Simulation summary

trigonal KTlSnF6 (P-31c); r2SCAN; main component Vzz of the EFG tensor at K: 1.76 ×10²¹ V/m²; EFG asymmetry (K): 0.00; K quadrupolar coupling magnitude: 2.56 MHz; maximum potassium nuclear quadrupole resonance (NQR) frequency: 1.28 MHz; main component Vzz of the EFG tensor at Tl: 6.00 ×10²¹ V/m²; EFG asymmetry (Tl): 0.00
Mg4MnPt5 (P4/mmm); r2SCAN; number of electrons in occupied 3d states per Mn atom: 5.5; centre of gravity of the occupied Mn 3d states with respect to the Fermi energy: -3.18 eV; number of electrons in occupied 5d states per Pt atom: 9.3; centre of gravity of the occupied Pt 5d states with respect to the Fermi energy: -3.29 eV
Sr2LaAlGe2O9 (P3m1), wavelength: 248, thickness: 2000, diameter: 50, bias: 3, gap: HSE06, bands: semilocal; AMSET (on r2SCAN's bands); photodiode electron mobility μn: 157.8 cm²/(V s); hole mobility in the photodiode: 10.5 cm²/(V s)
monoclinic K2LaAcO4 (P2/m); r2SCAN; E_above_hull: 5 meV atom⁻¹; energy of cohesion: 5.38 eV/atom; crystallographic density Dx: 5.44 g/cm3; heat of formation with spin-orbit effects included: -2.815 eV/atom
Ge/Si(110) heterojunction with Se on an interfacial Ge or Si site, at a coverage of 1.59 × 10¹⁴ atoms cm⁻²; HSE06; energy of the substitutional solute deep inside the Si region, relative to the primary interface site: 0.16 eV; substitutional impurity energy in the first atomic plane of germanium, referenced to the principal interfacial site: 0.06 eV; dopant energy on the Ge lattice site in the second Ge atomic layer from the interface, relative to the primary interface site: 0.00 eV; energy of the substitutional solute deep inside the Ge region, relative to the primary interface site: -0.04 eV
tetragonal ZrNb2Cd (P4_2/mmc); r2SCAN-L; mean density of states in a window of roughly ±0.4 eV centred on EF: 1.180 states/eV per atom
tetragonal NaAlTe2 (I4/mcm); r2SCAN+rVV10; E_above_hull: 0.0 meV atom⁻¹; energy of cohesion: 3.28 eV/atom; crystallographic density Dx: 4.42 g/cm3; heat of formation with spin-orbit effects included: -0.803 eV/atom
tetragonal CrRu2Zn2 (I4/mmm); r2SCAN; V/N: 13.2 Å³ per atom